Simulation summary

Formula	Space group	Functional	Result
orthorhombic Na₃VO₄	Imma	DFT-r2SCAN	unit-cell volume 487.0 Å³; number of formula units Z 4; volume per atom 15.22 Å³
CaWSe2O2	I41	DFT-PBEsol	unit-cell volume 468.4 Å³; number of formula units Z 4
tetragonal HfSnGe₂O₈	I4̄m2	MACE-MPA-0 (machine-learned potential)	unit-cell volume 284.8 Å³; number of formula units Z 2
orthorhombic PbCl₄	Pmmn	DFT-PBE	unit-cell volume (10 atoms) 316.2 Å³
orthorhombic Sr₂(VO)₃(SeO₃)₅	Pnma	r2SCAN0	unit-cell volume 1607 Å³; number of atoms in the cell 112
orthorhombic KFeO₂	Pbca	r2SCAN+rVV10	unit-cell volume (64 atoms) 969.6 Å³; volume per atom 15.15 Å³
trigonal CdMg₅Se₆	P3m1	HSEsol	unit-cell volume (Z = 1) 313.7 Å³; volume per atom 26.14 Å³
elpasolite Cs2NaLaCl6	Fm-3m	DFT-r2SCAN	unit-cell volume (Z = 4) 1335 Å³; volume per atom 33.37 Å³
rhombohedral In₃GaSe₄	R3m	HSE06+D3(BJ)	unit-cell volume (hexagonal axes) 646.7 Å³; number of atoms in the cell 24
monoclinic Sr₆AuN	C2/m	DFT (LDA)	unit-cell volume 554.3 Å³; number of atoms in the cell 16
TaFeIr2	P4/mmm	DFT-r2SCAN	unit-cell volume (Z = 1) 57.68 Å³; volume per atom 14.42 Å³
Ge3Se5O	P1	DFT-PBEsol	unit-cell volume (Z = 1) 219.5 Å³